Computed values

compound & symmetry & theory & result \\
\hline
triclinic SrS4O13 & P1, #1 & r²SCAN & cell volume V 291.4 Å³; number of formula units Z 1 \\
ScV3O6 & R3 & r²SCAN & volume of the unit cell (hexagonal axes) 312.6 Å³; number of atoms in the cell 30 \\